Q: What does PBEsol give for CdHg6SeS6 (space group Imm2)?
A: The θD^el is 166.9 K.